We ran r2SCAN on LaNi3As2 [C2/m] and found that its V_zz(La) is -4.07 ×10²¹ V/m², its EFG asymmetry parameter η at the La site is 0.19, its absolute value of eQV_zz/h at the lanthanum nucleus is 20.3 MHz and its highest nuclear quadrupole resonance frequency of lanthanum is 4.33 MHz.